Simulation summary

At the PET-OMAD-S (machine-learned potential) level, rock-salt strontium sulphide shows a unit-cell volume (8 atoms) of 212.7 Å³ and a volume per atom of 26.59 Å³.
At the PBE level, tetragonal Ag2 Sn2 Sr1 (No. 139) shows a unit cell volume (Z = 2) of 263.7 Å³ and a volume per atom of 26.37 Å³.
At the r2SCAN level, monoclinic Cd4 Hg1 S1 Se3 Te1 (No. 6) shows a unit-cell volume of 589.6 Å³ and a number of formula units Z of 2.
At the PBEsol level, WAu2 (P6/mmm) shows a unit cell volume (Z = 1) of 49.62 Å³ and a volume per atom of 16.54 Å³.
According to PET-OMat-S (machine-learned potential), tetragonal Fe5 Ga1 V4 (No. 123) has a unit-cell volume of 119.1 Å³ and a number of atoms in the cell of 10.
At the vdW-DF-cx level, rhombohedral As1 Ga1 In4 Sb4 (No. 160) shows a conventional cell volume (hexagonal axes) of 992.3 Å³ and a number of formula units Z of 3.
According to MACE-MPA-0 (machine-learned potential), orthorhombic O8 Ti1 Zr3 (No. 38) has a unit cell volume of 275.0 Å³ and a number of atoms in the cell of 24.
According to r2SCAN, monoclinic Al2 Pd8 Se1 (No. 12) has a cell volume of 334.8 Å³, a number of formula units Z of 2 and a volume per atom of 15.22 Å³.
At the r²SCAN+D3(BJ) level, IrAsO2F6 (Cmmm) shows a unit-cell volume (20 atoms) of 260.8 Å³.
At the optB88-vdW level, LaPt4Ag (P-6m2) shows a unit cell volume of 117.4 Å³, a number of formula units Z of 1 and a volume per atom of 19.57 Å³.
According to r2SCAN, trigonal As1 Cr1 O6 V1 (No. 149) has a volume of the unit cell (9 atoms) of 86.67 Å³ and a volume per atom of 9.630 Å³.
According to r2SCAN, PbGaNpO5 (C2/c) has a unit cell volume of 496.3 Å³ and a number of formula units Z of 4.